Computed values

Formula  Symmetry  Functional  Remark  Result
TiGeNbTe4  P1  r2SCAN+rVV10  -  density 6.51 g/cm³; energy above competing phases 40 meV/atom; cohesive energy 4.27 eV/atom
Cs2Ho2PuSe6  C2/m  r2SCAN+rVV10  4f levels left out  calculated band gap 0.7 eV